Calculated properties

GaSb/Ba0.6Si0.4O1.2N0.13 interface
functional: r²SCAN with hybrid band edges
remark: a learned potential made the glass; this method failed its lab check
conduction band offset (barrier for electrons): 2.259 eV
valence band offset (barrier for holes): 2.406 eV

Mo2Ba4Na2O11 in Amm2, no. 38
functional: DFT (r2SCAN)
number of electrons in occupied 5p states per Ba atom: 5.9
VBM-referenced center of mass of the occupied Ba 5p partial DOS: -10.59 eV
number of electrons in occupied 4d states per Mo atom: 3.4
VBM-referenced center of mass of the occupied Mo 4d partial DOS: -3.87 eV
number of electrons in occupied 2p states per O atom: 5.1
VBM-referenced center of mass of the occupied O 2p partial DOS: -1.76 eV

Mo3Ta4 in R-3m, no. 166
functional: DFT (r2SCAN)
NN Mo–Mo separation: 2.72 Å
nearest-neighbour bond length d(Ta–Mo): 2.72 Å

strontium zinc oxide in P3121, no. 152, F_{O}, 1 out of 18
functional: DFT (r2SCAN)
substitution energy E_sub: 0.4 eV

V3Te4 in C2/m, no. 12
functional: DFT (r2SCAN)
percentage of the positive CTE contribution offset by negative-Grüneisen modes at 300 K (r2SCAN): 0.00 %
fully quasi-harmonic mean linear thermal expansivity at T = 300 K computed with r2SCAN: 18.1 10⁻⁶/K
mean linear CTE mismatch with 21 × 10⁻⁶/K at 300 K (r2SCAN): 4.6 10⁻⁶/K

Pt3FeO8 in P63mc, no. 186, calculated at 300 K
functional: DFT (r2SCAN)
κL: 19 W m⁻¹ K⁻¹
phonon thermal conductivity of the isotopically pure crystal: 20 W m⁻¹ K⁻¹
lattice thermal conductivity at a grain size of 100 nm: 8.4 W m⁻¹ K⁻¹
lattice thermal diffusivity (D_lat): 7.5 mm²/s
constant-volume volumetric heat capacity ρc_v: 2.59 MJ/(m³ K)
anharmonic linewidth/frequency (heat-capacity-weighted, %): 1.0

Ca2Sb2O7 in Imma, Li on Ca's site, site 4a at 0 0 0
functional: DD-RSH-CAM
remark: further charges may be stable
(0/-) defect level above the top of the valence band: 2.23 eV
(0/-) defect level below the bottom of the conduction band: 3.20 eV

Y5Si4 in P21/c, no. 14
functional: DFT (r2SCAN)
single-crystal elastic constant C44: 39.9 GPa
single-crystal elastic constant C55: 28.6 GPa
single-crystal elastic constant C66: 56.1 GPa
single-crystal elastic constant C15: 11.9 GPa
single-crystal elastic constant C25: 0.6 GPa
single-crystal elastic constant C35: 16.9 GPa